Simulation summary

[rev-vdW-DF2] BInN2 in C2/m, #12: unit cell volume (Z = 4) = 178.9 Å³
[r²SCAN+rVV10] FrHgAs (francium mercury arsenide) in P63/mmc, #194: cell volume V = 212.2 Å³, number of atoms in the cell = 6
[PBEsol] Na3NbS4 (sodium niobium sulfide) in P-43m, #215: cell volume V = 322.5 Å³, number of atoms in the cell = 8
[r²SCAN+U] Mo19O49 (molybdenum oxide) in P1, #1: cell volume V (Z = 1) = 1205 Å³